Computed values

1. ThGeSe(101) slab in No. 139, top layer a half-occupied layer of Ge, then Se: r2SCAN work function 4.36 eV
2. VGaO2(0001) slab in No. 166, top layer a half-occupied layer of Ga, then O: r2SCAN work function 4.27 eV